First-principles data

Formula, Symmetry, Theory, Remark, Result
Bi2O2Se, I4/mmm, r2SCAN+rVV10, -, volume of the conventional unit cell 183.4 Å³; number of atoms in the cell 10
Pb4Be2S3Se3, C2/m, PBEsol, -, volume of the conventional unit cell 619.6 Å³; number of formula units Z 2
VSnSe4, P-3m1, PBE+D3(BJ), -, volume of the conventional unit cell (Z = 1) 134.1 Å³; volume per atom 22.35 Å³
intermetallic K2RbBi, Fm-3m, PBE, -, volume of the conventional unit cell (16 atoms) 685.9 Å³
manganese cobalt boride MnCoB, Pmma, r2SCAN, -, volume of the conventional unit cell 115.1 Å³; number of atoms in the cell 12; volume per atom 9.590 Å³
MgZnGe2O6, C2/c, SevenNet-l3i5 (machine-learned potential), -, volume of the conventional unit cell 465.7 Å³; number of formula units Z 4; volume per atom 11.64 Å³
Ba2MnTeO6, Fm-3m, PBEsol, not the ground state, volume of the conventional unit cell (Z = 4) 544.4 Å³
CdZn5SSe5, P3m1, MACE-MPA-0 (machine-learned potential), -, volume of the conventional unit cell 290.5 Å³; number of formula units Z 1
w-BN, P63mc, PET-OMat-S (machine-learned potential), -, volume of the conventional unit cell 23.85 Å³; number of formula units Z 2; volume per atom 5.964 Å³
strontium calcium oxide SrCa5O6, C2/m, HSE06, -, volume of the conventional unit cell (24 atoms) 344.7 Å³
Cs2SnF4, Cmcm, r2SCAN, -, volume of the conventional unit cell 728.0 Å³; number of formula units Z 4; volume per atom 26.00 Å³
ordered BeHg0.5Zn0.5S2, Cm, PBEsol, -, volume of the conventional unit cell (16 atoms) 286.8 Å³
thallium cadmium chloride TlCdCl3, Pnma, r2SCAN+rVV10, -, volume of the conventional unit cell (Z = 4) 514.4 Å³
hcp Ho, -, r2SCAN, -, volume of the conventional unit cell 63.58 Å³; number of atoms in the cell 2
intermetallic Cs4Pd2Sn9, I4, PBE, -, volume of the conventional unit cell 1516 Å³; number of formula units Z 2
Dy2Fe12P7, Pm, r2SCAN, -, volume of the conventional unit cell 269.8 Å³; number of formula units Z 1; volume per atom 12.85 Å³
TiPb2O6, P-31m, TM, -, volume of the conventional unit cell (9 atoms) 112.7 Å³
CeNI, P4/nmm, r2SCAN+rVV10, -, volume of the conventional unit cell (Z = 2) 146.8 Å³
Zr5C2N3, R-3m, SevenNet-l3i5 (machine-learned potential), -, volume of the conventional unit cell (hexagonal axes) 379.3 Å³; number of formula units Z 3
AsS, P63mc, SCAN+rVV10, -, volume of the conventional unit cell (Z = 2) 93.83 Å³
Cd3ZnHgSeTe4, C222, SevenNet-0 (machine-learned potential), -, volume of the conventional unit cell 1349 Å³; number of formula units Z 4
barium lead zirconium oxide BaPbZr2O6, Amm2, PET-OMAD-S (machine-learned potential), -, volume of the conventional unit cell (20 atoms) 291.0 Å³
gadolinium boride GdB6, Pm-3m, PBE+D3, -, volume of the conventional unit cell 67.90 Å³; number of formula units Z 1
intermetallic MgPtZn, Pm, HSE06, -, volume of the conventional unit cell 93.13 Å³; number of formula units Z 2; volume per atom 15.52 Å³